Calculated properties

formula; symmetry; functional; remark; result
Ti2NiGa2; P4/mbm; r2SCAN; -; "field gradient Vzz (Ti) -3.46 ×10²¹ V/m²; field gradient's asymmetry (Ti) 0.04; quadrupole coupling size (Ti) 20.7 MHz; highest NQR line (Ti) 4.43 MHz; field gradient Vzz (Ni) -3.09 ×10²¹ V/m²; field gradient's asymmetry (Ni) 0.00"
La6As2Se3S; C2; HSE06; -; volume 28.1 Å³ per atom
CrMo2Os6Si3; Immm; r2SCAN; without LO-TO splitting; highest zone-center phonon 361 cm⁻¹
NbW2S6; Cm; HSE06; -; density of states within about 0.2 eV of the Fermi level 0.242 states/eV per atom
Sc2Si4O11; P-1; GW (G0W0 from r²SCAN); -; calculated band gap 7.41 eV
BaSrGaGeN; P21/m; r²SCAN+rVV10; -; "electrons per atom (filled shells, Ba 5p) 5.9; band centre from the valence band top (filled shells, Ba 5p) -13.24 eV; electrons per atom (filled shells, Ga 4s) 1.1; band centre from the valence band top (filled shells, Ga 4s) -6.90 eV; electrons per atom (filled shells, Ga 4p) 1.8; band centre from the valence band top (filled shells, Ga 4p) -3.30 eV"
MgRuSi; P4/nmm; r2SCAN; -; "permittivity at 633 nm (ε1) 1.1; permittivity at 633 nm (ε2) 18"
Nd4O4Se3; Amm2; r2SCAN; signs depend on the cell's orientation; "ions' part of the Pockels coefficient (r51) 4.23 pm/V; ions' part of the Pockels coefficient (r13) 5.51 pm/V; ions' part of the Pockels coefficient (r33) 0.72 pm/V; ions' part of the Pockels coefficient (r42) 0.08 pm/V; ions' part of the Pockels coefficient (r23) -0.07 pm/V"